First-principles data

lutetium indium gallium nitride (Lu2InGaN4) (Amm2) / optB88-vdW / formation energy from the elements -1.15 eV atom⁻¹
AsSe2 (C2/m) / r²SCAN+rVV10 / electron effective mass along b 0.19 m₀ / electron effective mass at 17° from the normal to the bc plane 0.27 m₀ / effective mass of electrons at an angle of 17° to the crystallographic c axis 0.89 m₀